Calculated properties

Fe3Zr2Hf (No. 123)
functional: r2SCAN meta-GGA
field gradient Vzz (Hf): 4.73 ×10²¹ V/m²
field gradient's asymmetry (Hf): 0.00
quadrupole coupling size (Hf): 386 MHz
highest NQR line (Hf): 82.7 MHz
field gradient Vzz (Zr): 0.84 ×10²¹ V/m²
field gradient's asymmetry (Zr): 0.00